TiSn3O8 (Immm) | HSE12s | cell volume V (24 atoms): 273.5 Å³ | volume per atom: 11.40 Å³
Al1 P1 S1 Zn1 (#160) | PBEsol | cell volume V (hexagonal axes): 237.3 Å³ | number of atoms in the cell: 12 | volume per atom: 19.77 Å³
Pt-In compound Pt2In3 (#164) | vdW-DF-cx | cell volume V (Z = 1): 101.8 Å³
stannite-type Cu2CdSiTe4 | PET-OMat-S (machine-learned potential) | cell volume V: 458.7 Å³ | number of formula units Z: 2
Cs-K-Bi compound CsKBi3 (#69) | PET-OMAD-S (machine-learned potential) | cell volume V: 1772 Å³ | number of atoms in the cell: 40 | volume per atom: 44.31 Å³
Cr1 Ge2 S3 (#71) | PET-OMat-S (machine-learned potential) | cell volume V (Z = 2): 224.4 Å³ | volume per atom: 18.70 Å³
Co-Pt-Cu compound Co2Pt2Cu (#44) | PBEsol | cell volume V: 126.8 Å³ | number of atoms in the cell: 10
Bi1 O7 P2 (#4) | r²SCAN | cell volume V (Z = 2): 303.6 Å³
Ni-Sn compound NiSn (#12) | HISS | cell volume V: 255.3 Å³ | number of formula units Z: 8 | volume per atom: 15.96 Å³
Hf1 N4 Si2 (#15) | r²SCAN | cell volume V: 303.2 Å³ | number of atoms in the cell: 28
Au-Zn-Ga compound Au8Zn2Ga (#12) | r²SCAN | cell volume V (Z = 2): 373.1 Å³
Sc-Ag-Cu-Zn compound ScAgCuZn (#216) | PBEsol | cell volume V (Z = 4): 249.9 Å³
lithium calcium silicide (LiCa2Si3) (#58) | r²SCAN | cell volume V: 516.0 Å³ | number of formula units Z: 4
Co-Pd-Ni compound Co4PdNi (#38) | r²SCAN | cell volume V (12 atoms): 137.4 Å³
Cu-In-Sn compound Cu3In4Sn (#99) | optB88-vdW | cell volume V: 167.6 Å³ | number of formula units Z: 1
strontium magnesium nickel oxide (SrMg14NiO16) (#123) | r²SCAN+U | cell volume V (32 atoms): 316.8 Å³
La3AuN3 (P4/mmm) | HSE06 | cell volume V: 128.0 Å³ | number of formula units Z: 1 | volume per atom: 18.29 Å³
iron vanadium selenide (FeV2Se5) (#2) | r²SCAN+rVV10 | cell volume V (16 atoms): 316.0 Å³
Al5 As4 P1 (#82) | HSE06 | cell volume V: 447.0 Å³ | number of formula units Z: 2
PbHfO3 (P21/m) | mBEEF | cell volume V: 150.5 Å³ | number of formula units Z: 2 | volume per atom: 15.05 Å³
rhodium palladium boride (RhPd3B2) (#6) | r²SCAN | cell volume V (6 atoms): 74.94 Å³
Ni1 O6 Po1 Sr2 (#12) | r²SCAN+U | cell volume V: 264.2 Å³ | number of formula units Z: 2 | volume per atom: 13.21 Å³
magnesium telluride (MgTe) (#136) | LDA | cell volume V (8 atoms): 274.5 Å³
MgGeSn2O6 (R3) | r²SCAN | cell volume V (hexagonal axes, Z = 3): 368.4 Å³